AlTiV2O6 (R3) by r2SCAN+U → hole effective mass in the ab plane 7.2 m₀, effective mass of holes in the c direction 41 m₀
La2Si2O7 (lanthanum disilicate) (P2_1/c) by DFT (r2SCAN) → m* of holes at 14° from the normal to (001) 3.5 m₀, m_h at 14° to [100] 3.7 m₀, b-axis hole mass m_h,b 3.8 m₀
ordered TiRhSb0.5As0.5 (Pm) by DFT (r2SCAN) → b-axis hole mass m_h,b 0.78 m₀, hole eff. mass (10° from bc-plane normal) 0.88 m₀, hole mass 10° off the c-axis 1.1 m₀
Bi2FeSnO6 (P21/c) by r2SCAN+U → effective hole mass parallel to a 10 m₀, b-axis hole mass m_h,b 18 m₀
CmP5 (P21/m) by DFT (r2SCAN) → m_h at 10° to [100] 0.70 m₀, b-axis hole mass m_h,b 0.71 m₀, m* of holes at 10° from the normal to (001) 5.2 m₀
SnWO4 (tin tungstate) (P2_1/c) by DFT (r2SCAN) → hole eff. mass (26° from bc-plane normal) 0.89 m₀, hole mass along an axis tilted 6° from [10−1] 2.6 m₀, b-axis hole mass m_h,b 7.9 m₀
La2Cl5 (P21/m) by r2SCAN+rVV10 → b-axis hole mass m_h,b 12 m₀, effective mass of holes in the [10−1] direction 19 m₀
Ra2UTiO6 (I4/mmm) by r2SCAN+U → hole effective mass in the ab plane 31 m₀